crystal  space group  method  result
ordered Hf0.25Ti0.75  P4/mmm  PET-OMAD-S (machine-learned potential)  volume of the unit cell (4 atoms) 71.47 Å³; volume per atom 17.87 Å³
AgKO2  Pmmm  PET-MAD-S 1.6 (machine-learned potential)  cell volume (Z = 1) 62.09 Å³
ordered Cs0.5Li0.5OsO4  C2/m  DFT-r2SCAN  unit cell volume (24 atoms) 430.3 Å³
GaNi5As  P4/mmm  DFT-PBEsol  cell volume V (Z = 1) 82.84 Å³
BaSc2Bi2  I4/mmm  r²SCAN+rVV10  volume of the unit cell (10 atoms) 324.9 Å³
TaSc4P5  Immm  DFT-r2SCAN  unit-cell volume 360.5 Å³; number of formula units Z 2; volume per atom 18.02 Å³
rocksalt zinc monoxide  Fm-3m  PBEsol+D3(BJ)  volume of the unit cell 76.09 Å³; number of atoms in the cell 8
VBa3N3  Cmcm  PET-OMat-S (machine-learned potential)  cell volume V 621.8 Å³; number of atoms in the cell 28
Co3BaO4  Cmmm  PET-OMat-S (machine-learned potential)  conventional cell volume 250.7 Å³; number of formula units Z 2; volume per atom 15.67 Å³
Ta2La9PoO21  C2/m  r²SCANh  unit-cell volume 2018 Å³; number of formula units Z 4; volume per atom 15.29 Å³
B1 scandium(III) nitride  -  DFT-r2SCAN  unit cell volume (Z = 4) 91.78 Å³; volume per atom 11.47 Å³
Cd4Mg2SeTe5  P3m1  DFT (LDA)  volume of the conventional unit cell (Z = 1) 376.5 Å³
AgZn3Cu2Y6  I4mm  DFT-PBEsol  cell volume 514.2 Å³; number of formula units Z 2
CF5NS2  P-1  rev-vdW-DF2  volume of the conventional unit cell 274.2 Å³; number of atoms in the cell 18; volume per atom 15.24 Å³
elemental selenium  P3121  DFT (LDA)  cell volume 68.47 Å³; number of atoms in the cell 3
CoV3Hf2  R-3m  DFT-r2SCAN  conventional cell volume (hexagonal axes, 18 atoms) 277.8 Å³
Hf2Mg  C2/m  PET-OMAD-S (machine-learned potential)  unit cell volume 132.2 Å³; number of formula units Z 2
SnPbO2Te  I4mm  DFT-PBE  cell volume V (10 atoms) 211.2 Å³; volume per atom 21.12 Å³
ordered PbZr0.5Ti0.5O3  Pmm2  DFT-PBE  unit-cell volume 143.2 Å³; number of atoms in the cell 10
LaRu4P12  Im-3  rev-vdW-DF2  volume of the conventional unit cell 530.1 Å³; number of atoms in the cell 34
Mg3Si2O5(OH)4  P31m  r²SCAN+rVV10  unit cell volume 175.7 Å³; number of formula units Z 1
Sr4ZnCdBi4  Cm  HISS  unit cell volume (20 atoms) 697.5 Å³; volume per atom 34.87 Å³
Mn3Li2SbO8  C2/m  PET-OMat-S (machine-learned potential)  unit cell volume (28 atoms) 320.4 Å³
BiY2N2  I4/mmm  DFT-PBEsol  unit cell volume (10 atoms) 213.4 Å³; volume per atom 21.34 Å³